DFT results

orthorhombic Au3 In1 Y1 [Pmmn, orthorhombic] was studied in r2SCAN, where its unscreened intraband plasma energy equals 4.81 eV, its lowest unscreened intraband plasma energy over electric-field directions equals 4.48 eV, its position of the lowest plasmon resonance equals 11.67 eV, its LSPR quality factor −ε′/ε″ (λ = 633 nm) equals 0.74, its solar-weighted absorptance of an optically thick sample equals 31 % and its visible light transmittance of a 10 nm film equals 33 %. The (100) surface of YbNi4Au [F-43m] (ending in half a plane of Au over 2 Ni) was studied in r2SCAN, where its magnetic moment within the atomic spheres of the uppermost Ni atoms equals 0.57 μB and its magnetic moment within the atomic spheres of the uppermost Yb atoms equals 0.43 μB. Sc2Rh5Te [Pbam] was studied in r2SCAN, where its imaginary part of the interband dielectric function at 3 eV equals 17 and its imaginary part of the interband dielectric function at 5 eV equals 11. A (100) slab of cubic Au2 Mg1 Y1 [Fm-3m, cubic] (top layer 2 Au, then YMg) was studied in r2SCAN, where its work function equals 4.40 eV.